Computed values

Compound & Space group & Theory & Isochoric molar heat capacity at 50 K [J/(mol K)] & Isochoric molar heat capacity at 100 K [J/(mol K)] & Isochoric molar heat capacity at 200 K [J/(mol K)] & Isochoric molar heat capacity at 298 K [J/(mol K)] & Isochoric molar heat capacity at 600 K [J/(mol K)] & Isochoric molar heat capacity at 1000 K [J/(mol K)] \\
\hline
tetragonal MgMnTe$_2$ (magnesium manganese telluride) & No. 115 & r²SCAN+rVV10 & 40.4 & 68.8 & 89.2 & 94.8 & 98.4 & 99.2 \\
perovskite KZnF3 & Pm-3m & r2SCAN & 27.0 & 66.5 & 100.5 & 112.0 & 121.5 & 123.5 \\
orthorhombic Ti$_4$GaC$_2$ (titanium gallium carbide) & No. 63 & r2SCAN & 13.3 & 53.9 & 110.6 & 137.9 & 163.8 & 170.8 \\
Rb2NaVF6 & R-3m & r²SCAN+U & 62 & 131 & 196 & 221 & 241 & 246 \\
cubic Gd$_4$Ru$_6$O$_{19}$ (gadolinium ruthenium oxide) & No. 197 & r2SCAN & 96 & 226 & 435 & 551 & 670 & 702 \\
BaCo4InO7 & P1 & r²SCAN+U & 62 & 133 & 218 & 263 & 306 & 317 \\
monoclinic K$_3$VO$_3$S & No. 11 & r2SCAN & 56.8 & 108.8 & 150.4 & 168.0 & 188.8 & 195.2 \\
Sb8Se3S9 & P-1 & r²SCAN+rVV10 & 182 & 332 & 440 & 470 & 492 & 496 \\